DFT results

Task: estimate the r²SCAN result for a (111) slab of MgAl$_4$SiAs$_6$ (space group P$\bar{4}$2$_1$m) (remark: may be polar).
Answer: γ$_{surf}$ 1.01 J/m2

Task: estimate the PBEsol result for Sb substituting for Si (site 4 of 4) in Hf2PdNiSi4 (space group Pm) (1 in 16).
Answer: N(E) within ~0.4 eV of E$_F$ 0.472 states/eV per atom

Q: What does r²SCAN give for the Sc-Hf-Cu compound ScHfCu$_4$ (space group P4/mmm)?
A: The lightness (L*) is 76, the color coordinate a* is 0.00, the b* value is 0.00 and the metric chroma C*$_{ab}$ is 0.00.

Q: What does r²SCAN give for WMo$_2$SiN$_2$ (space group P4mm)?
A: The ΔH$_f$ is -0.16 eV atom⁻¹.

Q: What does HSE06 give for a (101) slab of gold aluminum selenide AuAlSe$_2$ (space group P4$_2$/m) (top layer Se, then AlSe, from the bulk band edges)?
A: The valence band maximum below the vacuum level is 6.71 eV.

Q: What does r²SCAN give for a (10$\bar{1}$2) slab of Sm-Mg-Al compound Sm$_3$Mg$_2$Al (space group P$\bar{3}$m1)?
A: The work function Φ is 3.57 eV.

Task: estimate the r2SCAN+rVV10 result for C6H4ClIO2S (space group P21/c).
Answer: principal component of the electric field gradient at the sulfur site 7.03 ×10²¹ V/m², S-site field-gradient asymmetry parameter 0.05, S NQCC (absolute value) 11.8 MHz, highest NQR transition frequency for S 5.90 MHz, principal component of the electric field gradient at the iodine site 119 ×10²¹ V/m² and I-site field-gradient asymmetry parameter 0.16

Task: estimate the TASK result for a (11$\bar{2}$0) slab of thorium copper phosphide ThCu$_2$P$_2$ (space group P$\bar{3}$m1) (7.9 Å film).
Answer: surface electron affinity χ 2.56 eV

Task: estimate the HSE06 result for the calcium magnesium sulfide CaMgS$_2$ (space group R$\bar{3}$m).
Answer: calculated E$_g$ 3.80 eV

Task: estimate the r²SCAN result for the gold aluminum germanide Au$_6$AlGe (space group I4/mmm).
Answer: Fermi-level DOS including spin-orbit effects 0.29 per eV per atom

Task: estimate the r2SCAN with HSE06 band edges result for a V$_\text{Ti}$ center in titanium tin oxide TiSn$_3$O$_8$ (space group Immm) (in the growth that favours it most) (remark: further charges may be stable).
Answer: energy of defect formation with the Fermi level at the gap centre 8.07 eV

Q: What does HSE06 give for chalcopyrite MgSiSb$_2$?
A: The calculated direct gap E$_g$^dir is 1.45 eV.

Task: estimate the r2SCAN+rVV10 result for ordered In$_{0.5}$Ga$_{0.5}$Sb$_2$ (space group Cm).
Answer: ρ 5.97 g/cc, energy relative to the most stable decomposition products 25 meV per atom, atomization energy per atom 2.92 eV atom⁻¹ and electronic DOS g(E$_F$) 0.05 per eV per atom

Q: What does r2SCAN+rVV10 with HSE06 band edges give for the tetragonal La$_2$O$_2$Te(101)/monoclinic HgCdO$_2$(100) heterointerface?
A: The valence band discontinuity ΔE$_v$ (positive if higher in the film) is 1.69 eV and the conduction band discontinuity ΔE$_c$ (positive if higher in the film) is 2.46 eV.

Q: What does r2SCAN+U give for the sodium copper indium oxide NaCu$_6$InO$_8$ (space group Pm$\bar{3}$)?
A: The ΔH$_f$ is -1.03 eV atom⁻¹.

Task: estimate the r2SCAN+SOC result for Sc3GaN4 (space group I4/mmm).
Answer: calculated minimum direct energy gap 0.939 eV

Task: estimate the r2SCAN+U result for the copper cobalt oxide Cu$_2$Co$_3$O$_8$ (space group P$\bar{1}$).
Answer: calculated direct gap E$_g$^dir 0.28 eV

Task: estimate the r2SCAN shifted to the HSE06 gap result for γ-lithium boron nitride.
Answer: long-wavelength refractive index 1.91, ε$_∞$ 3.66, 589 nm refractive index 1.96, Δn(λ → ∞) 0.109, birefringence value (Δn) at λ = 589 nm 0.116 and Abbe coefficient 29

Task: estimate the r2SCAN+rVV10 result for the barium plutonium chloride BaPu$_2$Cl$_8$ (space group P$\bar{1}$).
Answer: ΔE$_{hull}$ 12 meV per atom, atomization energy per atom 4.47 eV atom⁻¹, ρ 5.35 g/cc and formation energy with SOC -2.624 eV atom⁻¹

Q: What does r2SCAN+rVV10 give for barium hexafluorophosphate (Ba(PF$_6$)$_2$) (space group P$\bar{4}$m2)?
A: The ΔH$_f$ is -3.16 eV atom⁻¹.

Q: What does r2SCAN with HSE06 band edges give for a Mg$_\text{Cu}$ center in enargite-type Cu$_3$SbS$_4$ (site 4b at 0.25 0.33 0.5, in the growth that favours it most) (remark: further charges may be stable)?
A: The defect formation energy ΔH$_D$,q (q = +1, E$_F$ = E$_V$) is 0.38 eV.

Q: What does r²SCAN give for Ca2Ir2In (space group Immm)?
A: The 11 component of the elastic stiffness tensor in Voigt notation is 169 GPa, the 12 component of the elastic stiffness tensor in Voigt notation is 99.1 GPa, the 13 component of the elastic stiffness tensor in Voigt notation is 53.0 GPa, the 22 component of the elastic stiffness tensor in Voigt notation is 187 GPa, the 23 component of the elastic stiffness tensor in Voigt notation is 41.6 GPa and the 33 component of the elastic stiffness tensor in Voigt notation is 114 GPa.

Task: estimate the r²SCAN result for the strontium erbium oxide SrEr$_2$O$_4$ (space group Pnma) (at 600 K).
Answer: size of cubic forces relative to harmonic forces in per cent for classical thermal motion 21, percentage share of four-phonon interactions in the scattering of heat-conducting phonons 13 and percent of lattice heat conduction due to interband phonon tunneling 20

Task: estimate the HSE06 result for the lead zinc sulfide PbZn$_4$S$_5$ (space group I4/mmm) (remark: doubtful: it includes the strain energy of another functional's geometry).
Answer: ΔH$_f$ -0.49 eV atom⁻¹